First-principles data

| crystal | symmetry | method | remark | magnetic moment [μB/formula unit] |
|---|---|---|---|---|
| TmAu3 | No. 59 | r²SCAN | 4f moments left out | 0.00 |
| YMoFe11 | Imm2 | r²SCAN | - | 26.02 |
| SrYPd2 | R3 | LDA | - | 0.00 |
| CaLa2VO6 | No. 148 | EV93 | - | 1.0 |
| Sr2BiCuTi2O9 | Cc | r²SCAN | - | 0.00 |
| Zr3Ti3NiTe2 | No. 189 | r²SCAN | - | 0.00 |
| cubic potassium hexabromopalladate(IV) | - | rev-vdW-DF2 | - | 0.00 |
| Bi4Te3S3 | No. 8 | optB86b-vdW | - | 0.00 |
| Au3CoIn2 | No. 156 | v2-sregTM | another spin order may be lower | 1.56 |
| Cs3OsO6 | No. 194 | r²SCAN | - | 0.00 |
| Ca8Pd7 | No. 221 | r²SCAN | - | 0.00 |
| Sr2AgInP2H2 | No. 115 | r²SCAN | - | 0.00 |
| LiCaMg4Cr4Si5O20(AsO4) | No. 5 | r²SCAN+U | - | 0.00 |
| MgZnSi | P4/nmm | r²SCAN | - | 0.00 |
| α-tellurium dioxide | - | r²SCAN+D4 | - | 0.00 |
| MnGaB | No. 65 | r²SCAN | - | 0.00 |
| K5CoO2S | No. 123 | r²SCAN+rVV10 | - | 0.00 |
| EuZn3In | No. 107 | WC | another spin order may be lower | 6.97 |
| Fe3Co2Mn | No. 123 | GGA-PBE | another spin order may be lower | 12.33 |
| Ca4Al2As2Se3 | No. 166 | r²SCAN | - | 0.00 |
| Ag2NiGeS4 | I-4 | AM05 | another spin order may be lower | 1.84 |
| Sc5Co4Si | No. 123 | HSE06 | another spin order may be lower | 1.95 |
| Ru2Co3Ni | Pm | r²SCAN | another spin order may be lower | 6.53 |
| Ba2BeBiN | No. 63 | r²SCAN+rVV10 | - | 0.00 |